Crystal & Symmetry & System & Method & Remark & Result \\
\hline
AlBiNi$_2$Ti$_2$ & I$\bar{4}$2d & C atom occupying a Bi lattice site ($\mathrm{C_{Bi}}$) & r2SCAN with HSE06 band edges & further charges may be stable & unpaired electron number in the q = 0 state 1; unpaired electron number in the q = -1 state 0.00 \\
ScAgTe$_2$ & P-3m1, trigonal & - & HSE06+D3 & - & V/N 26 A^3/atom \\
Eu$_2$InBi$_5$ & I4/mmm, tetragonal & - & HSE & not the ground state & V/N 31 A^3/atom \\
Ca$_3$AgHf$_3$F$_{20}$ & P6$_3$/m, hexagonal & - & r2SCAN shifted to the HSE06 gap & - & zero-frequency electronic refractive index 1.59; high-frequency dielectric constant 2.53; refractive index at 589 nm 1.72; long-wavelength refractive-index anisotropy 0.333; birefringence Δn at 589 nm 0.625; energy at which direct absorption first reaches 1 per micrometre 2.84 eV \\
VCo4Ga3 & - & (100) film, about 8 Å thick ({110} on the underlying cubic axes) & GGA-PBEsol & - & electron work function 4.9 eV \\
Zn$_{0.5}$Mg$_{1.5}$PN$_3$ & Cmc2$_1$, orthorhombic & random solid solution & r²SCAN & - & V/N 11 A^3/atom \\
In4PbBi3 & I4/mcm & - & r2SCAN+rVV10 & metallic, and in good metals electrons carry most of the heat & B/G ratio 3.97; longitudinal acoustic velocity 2.58 km/s; shear-wave speed c$_s$ 1.12 km/s; average sound velocity 1.26 km/s; T$_D$ 122 K; minimum lattice thermal conductivity 0.28 W/m-K \\
Fm-3m Au(111) on Immm K2PtS2(001) & - & - & r2SCAN+rVV10 & - & minimum interfacial distance 3.22 angstrom; interface dipole 3.04 eV \\
CuZn$_2$WO$_6$ & P2$_1$/c, monoclinic & - & r2SCAN+U & - & magnetic moment 0.0 μB/atom \\
Mg4AgSn & C2/c & - & r²SCAN & - & principal component of the electric field gradient at the silver site -7.30 ×10²¹ V/m²; asymmetry parameter of the electric field gradient at Ag 0.99; principal component of the electric field gradient at the tin site -9.25 ×10²¹ V/m²; asymmetry parameter of the electric field gradient at Sn 0.26 \\
La4SiTe3 & Pm-3m & (100) surface & RPBE & on the La2SiTe side of (100), next to La and Si & RPBE dissociative adsorption energy of N$_2$ (adjacent fragments) -1.48 eV \\
HgAg$_{2}$GeO$_{4}$ & Fmm2, #42 & mobile electrons & HSE06+SOC & - & peak relaxation-time-normalized power factor at 300 K 2.1 ×10¹⁰ W/(m K² s); peak relaxation-time-normalized power factor at 600 K 6.0 ×10¹⁰ W/(m K² s); peak relaxation-time-normalized power factor at 900 K 11 ×10¹⁰ W/(m K² s) \\